When CaMoSe4 in I41/a is calculated with PET-OMAD-S (machine-learned potential), the c44 is 12.08 GPa, the Poisson's ratio (Hill) is 0.365, the longitudinal acoustic velocity (polycrystalline average) is 3.316 km s⁻¹, the vt (polycrystal) is 1.529 km s⁻¹ and the Debye temperature derived from elastic moduli is 172.6 K.

We ran r²SCAN on CdF6Rb2Sr in Fm-3m and found that its nearest-neighbour bond length d(Cd–F) is 2.21 angstrom, its nearest-neighbour bond length d(Sr–F) is 2.35 angstrom and its nearest-neighbour bond length d(Rb–F) is 3.23 angstrom.

We ran r2SCAN+rVV10 shifted to the HSE06 gap on KLaS2 in P63/mmc and found that its lowest photon energy with direct absorption coefficient α_dir ≥ 1 μm⁻¹ is 3.73 eV, its theoretical offset of the absorption onset above the band gap is 0.29 eV, its lowest photon energy with direct absorption coefficient α_dir ≥ 10 μm⁻¹ is 3.85 eV, its direct absorption coefficient at 589 nm is 0.00 per μm and its ideal solar cell efficiency η (thickness L = 0.5 μm, direct absorption) is 0.4 %.

We ran r²SCAN on Ba5In4Sr4 in I4/m and found that its ρ_calc is 4.39 g/cm3.

When Co2O9RhSr3 in C2 is calculated with r2SCAN+U, the net magnetization is 0.00 μ_B/atom.

We ran r2SCAN+U on CoO6PoSr2 in P21/c and found that its net magnetization is 0.00 μ_B/atom.

When CdSe in P63/m is calculated with r2SCAN+rVV10, the distance to the convex hull is 130 meV per atom, the cohesive energy of the solid is 2.61 eV atom⁻¹ and the ρ_calc is 4.57 g/cm3. In experiments on CdSe (P63mc), the cohesive energy is 2.46 eV per atom (Born-Haber cycle). In experiments on CdSe (hexagonal 6mm, P63mc), the density is 5684 kg/m³, or 5.684 g/cm³.

We ran r2SCAN+rVV10 on a film of AgInO2(01-12) [R-3m] on AgCd2GaS4(100) [Pmn21] and found that its work of separation is 0.762 J/m², its closest atomic contact across the interface is 1.91 angstrom and its interface dipole potential step ΔV is -0.542 eV.

When BaSrNb4O12 in P2/m (+2.4% biaxial strain in the (100) plane, other dimensions held) is calculated with LDA, the theoretical lowest direct bandgap is 2.935 eV. In experiments on unstrained Ba0.5Sr0.5Nb2O6 (alloy, P4bm), the smallest direct gap is 4.4 eV (photoelectrolysis quantum efficiency).

When AgBa2Fe2N3 in Cc is calculated with LDA, the net magnetization is 0.00 μ_B/atom.

When LiNiScSi in F-43m (+2.4% equibiaxial strain in (001)) is calculated with PET-OMat-S (machine-learned potential), the energy difference ΔE with respect to the unstrained lattice is 9.797 meV per atom and the average in-plane stress (tensile positive) is 4.752 GPa.

When V_{Te} in CaTe2 in Pa-3 (Δμ at the growth limit of lowest defect ΔHf) is calculated with r2SCAN+rVV10 with HSE06 band edges (remark: further charges may be stable), the defect formation energy ΔHD,q (q = +2, EF = EV) is 0.73 eV and the defect formation energy ΔHD,q (q = 0, EF = EV) is 0.88 eV.

We ran r²SCAN on Ca2FeRh2 in Immm and found that its electronic DOS at the Fermi energy is 0.42 per eV per atom.

We ran r²SCAN on CaLa3Zn2 in Pmc21 and found that its number of electrons in occupied 5d states per La atom is 2.7, its centroid of the occupied La 5d PDOS (EF = 0) is -1.14 eV, its number of electrons in occupied 4f states per La atom is 0.1, its centroid of the occupied La 4f PDOS (EF = 0) is -0.65 eV, its number of electrons in occupied 3d states per Zn atom is 9.9 and its centroid of the occupied Zn 3d PDOS (EF = 0) is -7.02 eV.

When O6TaTlW in Ima2 is calculated with HSE, the theoretical direct gap Eg^dir is 4.71 eV, the theoretical E_gap with SO coupling is 4.56 eV and the theoretical direct gap Eg,dir with spin-orbit coupling included is 4.59 eV.

We ran r2SCAN+rVV10 on a neutral S vacancy in ThMo6S8 in R-3 and found that its vacancy-induced change in total magnetic moment is 0.00 μB.

We ran r²SCAN on B6Ce2Ni21 in Fm-3m and found that its R(450 nm) is 54 %, its R(550 nm) is 55 %, its R(633 nm) is 57 % and its R(650 nm) is 59 %.

When free holes in BaO13Ti6 in P-1 is calculated with HSE06 + SOC, the thermoelectric power at 900 K and a carrier density of 1e+18 cm⁻³ is 802 μV/K, the thermoelectric power at 900 K and a carrier density of 1e+19 cm⁻³ is 604 μV/K, the thermoelectric power at 900 K and a carrier density of 1e+20 cm⁻³ is 406 μV/K and the thermoelectric power at 900 K and a carrier density of 1e+21 cm⁻³ is 214 μV/K.

We ran HSE06 + SOC on AgAlSiTe4 in I-4 and found that its undoped electrical conductivity over relaxation time at 900 K is 0.00029 ×10¹⁸ per Ω m s.

When BaGaF5 in C2/c is calculated with r²SCAN, the average Bader volume per Ba atom is 25.1 Å3, the average Bader volume per Ga atom is 6.7 Å3 and the average Bader volume per F atom is 16.6 Å3.

When O8Sr6Ti in Fm-3m is calculated with r²SCAN, the r2SCAN band gap at 300 K is 2.95 eV.

When Br6Na2PbSr in R3 is calculated with HSE, the theoretical band-gap energy is 4.78 eV.

When the (10-10) surface of AuPd2Zn6 in P-62m (6.4 Å thick) is calculated with PET-OMAD-S (machine-learned potential), the E_surf is 1.29 J/m².

We ran r²SCAN on the (210) surface of CuGeHf in Pnma (remark: on (210), C next to Hf, H to Ge and Hf) and found that its CH4 dissociation barrier relative to the adsorbed molecule at the r2SCAN level is 1.05 eV, its r²SCAN barrier height Eb for dissociative chemisorption of gaseous CH4 is 0.732 eV and its r²SCAN transition state energy for dissociative chemisorption of CH4 is 0.73 eV.

When Mn3SbO8 in P63mc is calculated with r2SCAN+U, the absolute value of the spin moment μS at the Mn site (SOC included) is 2.97 μB and the net spin magnetisation including spin-orbit coupling is 10.00 μB per formula unit.

When Au2CuSiTe4 in I-4 is calculated with r²SCAN, the average DOS within approximately ±0.2 eV of the Fermi level is 0.532 states/eV per atom.

When La6Ge2BiTe3 in C2/m is calculated with r2SCAN+rVV10, the centroid of the occupied Ge 4p PDOS (EF = 0) is -1.26 eV, the number of electrons in occupied 6s states per Bi atom is 1.5, the centroid of the occupied Bi 6s PDOS (EF = 0) is -10.66 eV, the number of electrons in occupied 6p states per Bi atom is 3.6, the centroid of the occupied Bi 6p PDOS (EF = 0) is -2.08 eV and the number of electrons in occupied 5s states per Te atom is 1.6.

When Ga3Ge2RuSc3 in P-62m is calculated with MACE-MPA-0 (machine-learned potential), the average volume per atom is 17.5 Å^3/atom.

When GeSnY in Cmcm is calculated with r²SCAN, the E_f is -0.68 eV atom⁻¹.

We ran HSE on K as an interstitial at the interface of SiO2 on Si(001), graded model (1.69×10¹⁴ per cm²) (remark: a lone dopant may differ; an idealized interface; this method failed its lab check) and found that its interface segregation energy E_seg with respect to bulk Si is -5.51 eV.

We ran r²SCAN on Ca2Ga3Ru in P63/mmc and found that its average QTAIM charge of Ca is 1.31 e, its average QTAIM charge of Ru is -1.16 e and its average QTAIM charge of Ga is -0.48 e.

We ran r2SCAN+rVV10 on the (10-10) surface of CeCl6Cs2 in P-3m1 (CsCl-terminated, with 2 Cl beneath, from the bulk band edges) and found that its surface electron affinity (EA) is 4.95 eV.